Q: What does LAK give for a H interstitial in monoclinic Be₂GaSi₂N₅ [No. 9]?
A: The difference in total cell magnetic moment (with minus without one interstitial H atom) is 1 μB.